1. tetragonal Ag2Au4YLa5 (I4mm, #107): r²SCAN+SOC volume 26.4 Å³/atom